First-principles data

| Formula | Symmetry | Theory | Plasma energy [eV] | Root-mean-square Fermi velocity [×10⁵ m/s] | ρλ [×10⁻¹⁶ Ω m²] | Plasma frequency along the direction where it is lowest [eV] | Maximum Drude plasma frequency [eV] | Product of resistivity and electron mean free path along the most favourable axis [×10⁻¹⁶ Ω m²] |
|---|---|---|---|---|---|---|---|---|
| Rh2Se3 | Pbcn, #60 | r²SCAN | 0.62 | 2.17 | 292 | 0.52 | 0.73 | 230 |
| LaPtAl | Pbcm, #57 | r²SCAN | 2.85 | 3.33 | 21.8 | 1.93 | 3.32 | 16.0 |